Crystal; Space group; Method; Remark; Result
Si5Ge3; P-43m; GFN1-xTB (tight binding); -; "cell volume 182.7 Å³; number of formula units Z 1; volume per atom 22.84 Å³"
In5Ga2P4As3; R3m; PBE; -; "cell volume (hexagonal axes) 1099 Å³; number of atoms in the cell 42; volume per atom 26.18 Å³"
Ba4As2O; I4mm; r2SCAN; -; "cell volume 462.1 Å³; number of atoms in the cell 14; volume per atom 33.01 Å³"
HfV5; P-3m1; PBEsol; -; "cell volume 85.90 Å³; number of formula units Z 1"
Ba4Cu3ReO12; P3m1; r2SCAN; -; cell volume (20 atoms) 268.8 Å³
PuGe3; Pm-3m; r2SCAN; not the ground state; "cell volume (Z = 1) 77.96 Å³; volume per atom 19.49 Å³"
YScInN3; Imm2; PBE; -; "cell volume (12 atoms) 158.4 Å³; volume per atom 13.20 Å³"
YZrAg6; Pmm2; r2SCAN; -; cell volume (8 atoms) 153.3 Å³
GaAl3Sb3As; Pm; PET-OMAD-S (machine-learned potential); -; "cell volume 219.1 Å³; number of formula units Z 1; volume per atom 27.39 Å³"
Ba2TiNbO6; P4/mmm; PBEsol; -; "cell volume 131.5 Å³; number of formula units Z 1"
iron monoboride; Cmcm; r2SCAN; -; cell volume (8 atoms) 64.40 Å³
2H-vanadium(IV) sulfide; -; PBE+D3(BJ); -; "cell volume 98.94 Å³; number of atoms in the cell 6"
Ga3Te2; C2/m; MACE-MPA-0 (machine-learned potential); -; cell volume (10 atoms) 255.8 Å³
TlAc2InO6; P21/c; r2SCAN; -; "cell volume (Z = 2) 307.0 Å³; volume per atom 15.35 Å³"
Ac2AsO2; P-1; r2SCAN; -; cell volume (Z = 2) 227.7 Å³
beta′-MoO3; P21/c; r2SCAN; -; "cell volume 428.8 Å³; number of atoms in the cell 32"
Ba3Ti2ZrO9; Cmmm; rigid-ion Morse (force field); -; cell volume (Z = 2) 404.0 Å³
half-Heusler VFeSb; -; WC; -; "cell volume 190.5 Å³; number of atoms in the cell 12"
zinc-blende cuprous iodide; -; r2SCAN+rVV10; -; "cell volume 213.9 Å³; number of formula units Z 4"
Sr2AlBiO6; I4/m; HSE06; -; "cell volume (20 atoms) 249.0 Å³; volume per atom 12.45 Å³"
ScAg2Ga; Fm-3m; PBEsol; -; "cell volume 273.9 Å³; number of atoms in the cell 16; volume per atom 17.12 Å³"
SbGaPAs; R3m; LDA; doubtful: it relaxed to a cell whose proportions differ from the given one's by over 8%; cell volume (hexagonal axes, Z = 3) 311.4 Å³
Cu2GaSe2Br; I-4m2; r2SCAN+rVV10; -; cell volume (Z = 2) 261.6 Å³
Cs2SiH6; Fm-3m; r2SCAN; -; cell volume (36 atoms) 620.3 Å³
Cs8Cd7FeIn8F48; Cm; r2SCAN; -; cell volume (144 atoms) 2570 Å³
Na2TlYF8; Pmmm; r2SCAN; -; "cell volume 155.8 Å³; number of atoms in the cell 12; volume per atom 12.98 Å³"
YLuSc2In2O; Cmcm; SevenNet-0 (machine-learned potential); -; cell volume (Z = 4) 634.1 Å³
Ta3Nb3P2N4; P1; PET-OMat-S (machine-learned potential); -; "cell volume 154.1 Å³; number of formula units Z 1; volume per atom 12.84 Å³"
BiCu; P63/mmc; WC; -; "cell volume 85.30 Å³; number of atoms in the cell 4; volume per atom 21.32 Å³"
B1 caesium chloride; -; PBEsol; -; "cell volume 328.6 Å³; number of atoms in the cell 8; volume per atom 41.07 Å³"
MnCo2NiB4; Pm; PBEsol; -; cell volume (8 atoms) 61.50 Å³
HfTiNbN3; I4mm; r2SCAN; -; "cell volume 129.1 Å³; number of formula units Z 2"